{"compound": "GeMn5Po3", "space_group": "P4/nmm, No. 129", "method": "HSE06", "theoretical bandgap energy [eV]": 0.98}
{"compound": "As2MnNi7Sb2", "space_group": "I4/mmm, No. 139", "method": "r2SCAN", "theoretical bandgap energy [eV]": 0.00}
{"compound": "GeLu2MgO6", "space_group": "R-3, No. 148", "method": "ωB97X", "theoretical bandgap energy [eV]": 11.41}
{"compound": "(I2)(AsF6)", "space_group": "C2/m", "method": "HSE06", "theoretical bandgap energy [eV]": 1.19}
{"compound": "CLiN", "space_group": "Pnma, No. 62", "method": "LAK", "theoretical bandgap energy [eV]": 6.16}
{"compound": "TaRh2", "space_group": "Cmcm", "method": "HSE06", "theoretical bandgap energy [eV]": 0.00}
{"compound": "C8F8", "space_group": "I41/a", "method": "HSE06", "theoretical bandgap energy [eV]": 5.55, "experimental value": "C8F8 (fluorographene): optical gap = 3.1 eV (fluorinated graphene paper, approximate, optical transmission)"}
{"compound": "OPYZn", "space_group": "R-3m, No. 166", "method": "r2SCAN", "theoretical bandgap energy [eV]": 1.56}
{"compound": "Li2STe3Tl2", "space_group": "C2, No. 5", "system": "(001)-plane biaxial strain: -1%", "method": "evGW@r2SCAN", "theoretical bandgap energy [eV]": 1.67}
{"compound": "InNaSe2", "space_group": "R-3m, No. 166", "system": "constrained to the NaInS2 lattice", "method": "PBEsol", "theoretical bandgap energy [eV]": 0.93}
{"compound": "Se4Sn2Zr", "space_group": "C2/m, No. 12", "method": "HSE06", "theoretical bandgap energy [eV]": 1.19}
{"compound": "RbSe4TeTl", "space_group": "Cm, No. 8", "method": "DD-r2SCANH", "theoretical bandgap energy [eV]": 1.54}
{"compound": "brookite TiO2", "space_group": "Pbca", "system": "+5.4% shear strain between [001] and [100]", "method": "GFN1-xTB (tight binding)", "theoretical bandgap energy [eV]": 2.06, "experimental value": "unstrained TiO2 (brookite, Pbca): band gap = 3.2 eV (approximate)"}
{"compound": "Mn3Fe2Co2", "space_group": "R3m", "system": "+1% biaxial strain in the (0001) plane", "method": "r2SCAN", "theoretical bandgap energy [eV]": 0.00}
{"compound": "double perovskite Ca2NbO6Sc", "method": "HSE06", "theoretical bandgap energy [eV]": 4.91}
{"compound": "GeSbTe3", "space_group": "R3m, No. 160", "system": "sheet, 1 monolayer", "method": "rVV10", "theoretical bandgap energy [eV]": 0.00}